Computed values

Calculations on rhombohedral Cd<sub>2</sub>KAtO<sub>6</sub> (R3) with r²SCAN shifted to the HSE06 gap yield a refractive index at long wavelengths of 2.03, an electronic permittivity of 4.14, a refractive index at 589 nm of 2.19, a birefringence at long wavelengths of 0.022, a birefringence at 589 nm of 0.022 and an onset of direct absorption at 1 per μm of 2.52 eV. Calculations on Rb2LiSrBr5 (Cmc21) with r²SCAN+rVV10 yield a hole mass (along a) of 3.9 m_e, a hole mass (along c) of 6.2 m_e and a hole mass (along b) of 46 m_e. Calculations on rhombohedral Zn<sub>2</sub>Co<sub>3</sub>V<sub>2</sub> (R-3m) with r2SCAN meta-GGA yield a bulk modulus of 165 GPa. With DFT (PBEsol), we obtain for tetragonal Bi<sub>2</sub>Ca<sub>2</sub>RbCs (P4mm) (remark: doubtful) a hole mass (harmonic mean over directions) of 2.389 m_e. Calculations on orthorhombic AmZnFrSe<sub>3</sub> (Cmcm) with r²SCAN+rVV10 yield a plasma frequency of 1.41 eV, a rms Fermi velocity of 2.51 ×10⁵ m/s, a resistivity times mean free path of 67.1 ×10⁻¹⁶ Ω m², a lowest plasma frequency of 0.24 eV, a highest plasma frequency of 2.02 eV and a resistivity times mean free path along best axis of 34.5 ×10⁻¹⁶ Ω m². Calculations on monoclinic Fe<sub>2</sub>Y<sub>3</sub>Si<sub>4</sub> (C2/m) with r2SCAN meta-GGA yield a volume of 18 Å³ per atom. Calculations on rhombohedral BaLi<sub>4</sub>Sb<sub>2</sub> (R-3m) with DFT (PBEsol) yield a theoretical band gap of 0.5 eV. With HISS, we obtain for Mn4Si7 (P-4c2) a mean electron effective mass of 1.26 electron masses. Calculations on tetragonal V<sub>2</sub>TaC<sub>3</sub> (P4/nmm) (at the lattice parameters of TaNb<sub>2</sub>C<sub>3</sub>) with r2SCAN meta-GGA yield a density of states within about 0.4 eV of the Fermi level of 0.644 states/eV per atom. Calculations on rhombohedral Sc<sub>2</sub>Zn<sub>2</sub>O<sub>5</sub> (R3m) (600 K) with r2SCAN meta-GGA yield a cubic forces at classical thermal displacements percent of harmonic of 25, a four phonon percent of heat carrying phonons scattering of 15 and a tunnelling percent of conductivity of 11. Calculations on orthorhombic Au<sub>2</sub>GeS<sub>3</sub> (Imm2) with MS-PBEl (remark: doubtful: it relaxed to a cell whose proportions differ from the given one's by over 8%) yield a volume of 24 Å³ per atom. Calculations on rhombohedral P<sub>2</sub>TeS<sub>6</sub> (R3) with r²SCAN+rVV10 yield a shear modulus of 10.9 GPa, a Young's modulus of 28.1 GPa, a Poisson ratio of 0.28, a density of 2.98 g/cm³, a hydrostatic bulk modulus of 18.9 GPa and a universal anisotropy index of 3.1. Calculations on tetragonal AgGdOSe (P4/nmm) (at the lattice parameters of LaAgOSe) with PBEsol+SOC yield a net magnetic moment of 1.7 μB per atom. With r²SCAN+rVV10, we obtain for monoclinic Ag<sub>3</sub>BrCl<sub>2</sub> (Cc) a mean electron effective mass of 0.29 electron masses. With r2SCAN meta-GGA, we obtain for rhombohedral Ag<sub>4</sub>Te<sub>3</sub>S<sub>8</sub> (R-3m) an interband ε2 (0.5 eV) of 0.70, an interband ε2 (0.75 eV) of 2.4, an interband ε2 (1 eV) of 4.4, an interband ε2 (1.25 eV) of 7.3, an interband ε2 (1.5 eV) of 7.3 and an interband ε2 (2 eV) of 12. Calculations on tetragonal Ni<sub>2</sub>SrP<sub>2</sub> (I4/mmm) with HSE06 hybrid DFT (remark: doubtful: it includes the strain energy of another functional's geometry) yield a formation energy of -0.8 eV per atom. With r²SCAN+rVV10, we obtain for triclinic C<sub>11</sub>H<sub>13</sub>Cl<sub>2</sub>N<sub>3</sub>OPt (P-1) a nearest neighbours (N–H) of 1.03 Å, a nearest neighbours (H–C) of 1.08 Å, a nearest neighbours (C–O) of 1.23 Å, a nearest neighbours (N–N) of 1.33 Å, a nearest neighbours (N–C) of 1.34 Å and a nearest neighbours (N–Pt) of 1.97 Å. With r2SCAN meta-GGA, we obtain for Pd7Sb3 (C2/m) a resistivity times mean free path along worst axis of 19.1 ×10⁻¹⁶ Ω m². Calculations on the (001) surface of Cu2Al2TeSe3 (C2) (ending in Cu over Te, from the bulk band edges) with HSE06 hybrid DFT yield a surface electron affinity of 3.5 eV. Calculations on TaRhGe (P-6m2) with HSE06 hybrid DFT yield a theoretical band gap of 0.0 eV. With r2SCAN meta-GGA, we obtain for orthorhombic Ga<sub>4</sub>Sr<sub>3</sub>(013) surface (Immm) (outermost layer half a layer of Sr, subsurface Ga) a tensile surface stress averaged over directions of -0.1 N/m. Calculations on trigonal Mn<sub>3</sub>LiSe<sub>2</sub>S<sub>4</sub> (P-3m1) with r²SCAN+rVV10 yield a states at the Fermi level per eV per atom of its element (Mn 3d) of 0.33, a states at the Fermi level per eV per atom of its element (Se 4p) of 0.30 and a states at the Fermi level per eV per atom of its element (S 3p) of 0.38. With r²SCAN+rVV10, we obtain for monoclinic Bi<sub>2</sub>Ca<sub>6</sub>AsP (P2<sub>1</sub>/c) an energy above hull of 6 meV/atom, a cohesive energy of 3.72 eV/atom, a density of 4.01 g/cm³ and a formation energy with spin-orbit coupling of -1.205 eV/atom. With HSE06 hybrid DFT, we obtain for tetragonal Eu<sub>2</sub>SrAsCl<sub>3</sub> (P4/mmm) a theoretical least direct gap of 1.05 eV.